{"compound": "Li3CoO3", "space_group": "P-1", "method": "r²SCAN+U", "average electron effective mass [m_e]": 13.00}
{"compound": "CeAuSb", "space_group": "P6_3/mmc", "method": "r²SCAN+rVV10", "max. atomic-sphere spin moment ms [Bohr magnetons]": 1.08, "energy of the most stable non-altermagnetic spin configuration with respect to the most stable altermagnetic one [meV per magnetic atom]": -42}
{"compound": "(01-14) Ca6N3ClF2 surface", "space_group": "P-3m1", "method": "r2SCAN", "VBM depth below vacuum [eV]": 3.18}
{"compound": "matlockite-type SrIF", "method": "r2SCAN", "r2SCAN gap without SOC [eV]": 5.02}
{"compound": "Mg3Au2Ga", "space_group": "P4/mmm", "method": "r2SCAN", "cell volume per atom [A^3/atom]": 17.9}
{"compound": "tetragonal perovskite PbVO3", "method": "r²SCAN+U", "band gap pressure coefficient [meV/GPa]": -39.5, "calculated bandgap volume deformation potential αV [eV]": 1.83, "calculated change in the smallest direct energy gap per unit volumetric strain [eV]": 2.68, "logarithmic volume derivative of the magnetic moment": 0.33, "bulk modulus (K) [GPa]": 46.4}
{"compound": "Tl3PaV2S6", "space_group": "C2/m", "method": "r2SCAN", "mean local plus induced spin moment per V atom [Bohr magnetons]": 3}
{"compound": "KTlTiF6", "space_group": "P312", "method": "r2SCAN", "Bader volume averaged over K sites [Å³]": 19.8, "Bader volume averaged over Tl sites [Å³]": 33.4, "Bader volume averaged over Ti sites [Å³]": 6.5, "Bader volume averaged over F sites [Å³]": 17.1}
{"compound": "SrMnFeC2", "space_group": "I-4m2", "method": "r2SCAN", "shear elastic modulus [GPa]": 58.9, "tensile modulus [GPa]": 146, "ν": 0.24, "volumetric mass density [g/cm³]": 5.46, "bulk modulus (K) [GPa]": 92.0, "universal anisotropy index A^U": 2.1}
{"compound": "C14H12O2", "space_group": "P-1", "method": "r²SCAN+rVV10 shifted to the HSE06 gap", "direct-transition absorption onset at α = 1 × 10⁴ cm⁻¹ [eV]": 3.67, "calculated E_onset − Eg [eV]": 0.10, "direct-transition absorption onset at α = 10 × 10⁴ cm⁻¹ [eV]": 4.39, "direct absorption coefficient at 589 nm [per μm]": 0.00, "ideal solar conversion efficiency of a 0.5 micron thick PV cell without phonon-assisted absorption [%]": 0.6}
{"compound": "Sb3Se4", "space_group": "C2/m", "method": "r²SCAN+rVV10", "formation energy [eV atom⁻¹]": -0.18}
{"compound": "4H-SiC with a HfMgO3 overlayer", "method": "r2SCAN", "remark": "a learned potential made the glass", "gate insulator density ρ_ins [g/cm³]": 6.857, "optical dielectric constant of the insulator": 3.622}
{"compound": "(010) Sc2HfP3 surface", "space_group": "C2/m", "system": "Sc2P2-terminated, with ScHfP2 beneath", "method": "r2SCAN", "E_vac − EF [eV]": 3.78}
{"compound": "WVS3Se", "space_group": "P3m1", "method": "rVV10", "lowest q = 0 optical phonon frequency ν_opt (minus sign if imaginary) [cm^-1]": 27.75}
{"compound": "MgIr2Se4", "space_group": "Fd-3m", "method": "r2SCAN", "shear elastic modulus [GPa]": 37, "tensile modulus [GPa]": 99}
{"compound": "SmRhBi", "space_group": "Pnma", "system": "(210) surface", "method": "the study of adsorption in HSE06+D4 (starting from r²SCAN's structures)", "HSE06-D4 Ead of H [eV]": -0.79, "adsorption energy E_ads of CO calculated using HSE06 with the D4 dispersion correction [eV]": -2.20, "E_ads(H) − E_ads(CO) (HSE06+D4) [eV]": 1.40}